Simulation summary

hexagonal SrPt₃In₃ in P6₃/m, No. 176
functional: r2SCAN
interband ε_2 at 0.5 eV: 81
interband ε_2 at 0.75 eV: 60
interband ε_2 at 1 eV: 40
interband ε_2 at 1.25 eV: 40
interband ε_2 at 1.5 eV: 24
interband ε_2 at 2 eV: 14

La3PTe2 in Immm
functional: r2SCAN+rVV10
interband ε_2 at 0.5 eV: 5.6
interband ε_2 at 0.75 eV: 11
interband ε_2 at 1 eV: 4.9
interband ε_2 at 1.25 eV: 2.3
interband ε_2 at 1.5 eV: 1.7
interband ε_2 at 2 eV: 1.8

orthorhombic ScCuSi₂ in Cmcm, No. 63
functional: r2SCAN
interband ε_2 at 0.5 eV: 60
interband ε_2 at 0.75 eV: 53
interband ε_2 at 1 eV: 46
interband ε_2 at 1.25 eV: 41
interband ε_2 at 1.5 eV: 27
interband ε_2 at 2 eV: 22

orthorhombic MgZrInAl in Pmmm, No. 47
functional: r2SCAN
interband ε_2 at 0.5 eV: 18
interband ε_2 at 0.75 eV: 17
interband ε_2 at 1 eV: 17
interband ε_2 at 1.25 eV: 16
interband ε_2 at 1.5 eV: 17
interband ε_2 at 2 eV: 23

tetragonal MgRhCu₂ in I-4m2, No. 119
functional: r2SCAN
interband ε_2 at 0.5 eV: 38
interband ε_2 at 0.75 eV: 24
interband ε_2 at 1 eV: 23
interband ε_2 at 1.25 eV: 20
interband ε_2 at 1.5 eV: 21
interband ε_2 at 2 eV: 18

La2MgIr4Ge3 in P-4m2
functional: r2SCAN
interband ε_2 at 3 eV: 15
interband ε_2 at 5 eV: 8.8

hexagonal SrC₁₈ in P-62m, No. 189
functional: r2SCAN+rVV10
interband ε_2 at 0.5 eV: 3.7
interband ε_2 at 0.75 eV: 28
interband ε_2 at 1 eV: 15
interband ε_2 at 1.25 eV: 2.3
interband ε_2 at 1.5 eV: 2.2
interband ε_2 at 2 eV: 2.1

orthorhombic Y₂SnGe₂ in Cmmm, No. 65
functional: r2SCAN
interband ε_2 at 3 eV: 16
interband ε_2 at 5 eV: 7.6

monoclinic Sr₂Ir₂In in C2/c, No. 15
functional: r2SCAN
interband ε_2 at 0.5 eV: 27
interband ε_2 at 0.75 eV: 23
interband ε_2 at 1 eV: 21
interband ε_2 at 1.25 eV: 18
interband ε_2 at 1.5 eV: 17
interband ε_2 at 2 eV: 17

Y3Ni4Ga4 in I-43m
functional: r2SCAN
interband ε_2 at 3 eV: 15
interband ε_2 at 5 eV: 7.3

trigonal BaScV₂O₈ in P-3m1, No. 164
functional: r2SCAN
interband ε_2 at 0.5 eV: 4.2
interband ε_2 at 0.75 eV: 0.40
interband ε_2 at 1 eV: 0.29
interband ε_2 at 1.25 eV: 0.20
interband ε_2 at 1.5 eV: 0.15
interband ε_2 at 2 eV: 0.14

V4MoRu in P4/mmm
functional: r2SCAN
interband ε_2 at 0.5 eV: 86
interband ε_2 at 0.75 eV: 59
interband ε_2 at 1 eV: 44
interband ε_2 at 1.25 eV: 37
interband ε_2 at 1.5 eV: 35
interband ε_2 at 2 eV: 34